Calculated properties

Within r2SCAN, Hf3IrZn2 in P-3m1, trigonal is found to have an energy of formation of -0.5 eV/atom.